Calculated properties

ferroelectric orthorhombic hafnia (+0.5% uniaxial strain along [100]) was studied in PET-OMAD-S (machine-learned potential), where its strain energy per atom equals 0.254 meV/atom and its uniaxial stress (tension positive) equals 1.534 GPa.